We ran r2SCAN meta-GGA on Heusler NbNi2Sn (remark: without LO-TO splitting) and found that its highest zone-center phonon is 188 cm⁻¹.
We ran r²SCAN+U on Ni2PdF8 in C2/m (remark: without LO-TO splitting) and found that its highest zone-center phonon is 604 cm⁻¹.
When Fe2P2U in No. 129 ((001)-plane biaxial strain: +1.5%, cell clamped out of plane) is calculated with MACE-MPA-0 (machine-learned potential) (remark: without LO-TO splitting), the highest zone-center phonon is 341 cm⁻¹.
When BiO6TaTi in No. 33 is calculated with r²SCANh (remark: without LO-TO splitting), the highest zone-center phonon is 880 cm⁻¹.
We ran EAM (force field) on WPd3 in I4/mmm (at 10 GPa) (remark: without LO-TO splitting) and found that its highest zone-center phonon is 219 cm⁻¹.
We ran DFT (PBEsol) on CuMgP in No. 186 (remark: without LO-TO splitting) and found that its highest zone-center phonon is 323 cm⁻¹.
We ran PET-OMat-S (machine-learned potential) on Mn8N in Fm-3m (remark: without LO-TO splitting) and found that its highest zone-center phonon is 580 cm⁻¹.
We ran PET-OMat-S (machine-learned potential) on AlAs2Ga2InN2 in No. 6 (under 4 GPa) (remark: without LO-TO splitting) and found that its highest zone-center phonon is 565 cm⁻¹.